Computed values

With DFT (r2SCAN), we obtain for BaSr$_2$In$_3$Sn$_3$H$_3$ in R3, rhombohedral a unit-cell volume (hexagonal axes) of 918.0 Å³ and a number of atoms in the cell of 36.

With hybrid DFT (HSE06), we obtain for Sr2LaTaO6 in C2/m a unit-cell volume of 302.9 Å³ and a number of formula units Z of 2.

With MACE-MPA-0 (machine-learned potential), we obtain for Sr2HfPbO6 in P4/mmm a unit-cell volume (Z = 1) of 148.9 Å³.

Calculations on CrNiAs in Pmm2 with PET-OMat-S (machine-learned potential) yield a unit-cell volume of 81.17 Å³, a number of formula units Z of 2 and a volume per atom of 13.53 Å³.

With hybrid DFT (HSE06), we obtain for CaLaGaSi (calcium lanthanum gallium silicide) in Amm2, orthorhombic a unit-cell volume (Z = 2) of 208.7 Å³.

With AM05, we obtain for Al$_3$BN$_3$Sb in P3m1, trigonal a unit-cell volume of 100.6 Å³ and a number of formula units Z of 1.

Calculations on Zr8SnGe3 in I4mm with hybrid DFT (HSE06) yield a unit-cell volume of 497.7 Å³, a number of formula units Z of 2 and a volume per atom of 20.74 Å³.

Calculations on Cd$_7$HgO$_8$ (cadmium mercury oxide) in Cmmm, orthorhombic with rev-vdW-DF2 yield a unit-cell volume of 432.4 Å³ and a number of atoms in the cell of 32.

Calculations on lanthanum vanadite in Pnma, orthorhombic with r2SCAN+U yield a unit-cell volume (20 atoms) of 242.8 Å³.

Calculations on HgInO2 in P63/mmc with MACE-MPA-0 (machine-learned potential) yield a unit-cell volume of 132.5 Å³, a number of atoms in the cell of 8 and a volume per atom of 16.56 Å³.

With DFT (r2SCAN), we obtain for NbMo3B4 in Cm a unit-cell volume of 169.0 Å³ and a number of atoms in the cell of 16.

With r2SCAN+rVV10, we obtain for Sr$_2$CeNpS$_6$ (strontium cerium neptunium sulfide) in P2$_1$/c, monoclinic a unit-cell volume of 524.8 Å³, a number of atoms in the cell of 20 and a volume per atom of 26.24 Å³.

With MACE-MPA-0 (machine-learned potential), we obtain for ScGaO3 in P63/mmc a unit-cell volume of 119.7 Å³ and a number of formula units Z of 2.

Calculations on WTiSi$_3$C$_5$ in P3m1, trigonal with SevenNet-l3i5 (machine-learned potential) yield a unit-cell volume of 115.1 Å³ and a number of formula units Z of 1.

With DFT (PBEsol), we obtain for Lu4N2Te2Se in C2/m a unit-cell volume (Z = 2) of 407.2 Å³.

With vdW-DF-C09, we obtain for hcp indium a unit-cell volume (2 atoms) of 53.13 Å³.